Calculated properties

CdF6Rb4 (space group R-3c) / DFT (r2SCAN) / energy above hull: 1 meV/atom / cohesive energy: 3.65 eV/atom / density: 4.29 g/cm³